## AuCuLi₂O₄ (space group Fmmm, orthorhombic)
r²SCAN results
unit cell volume: 361.6 Å³
number of formula units Z: 4

## InTh₃ (space group Pm3̄m, cubic)
r²SCAN results
cell volume V: 121.7 Å³
number of atoms in the cell: 4